Calculated properties

formula, theory, calculated minimum direct gap minus fundamental gap from GLLB-SC [eV]
tetragonal arsenic pentoxide, GLLB-SC, 0.00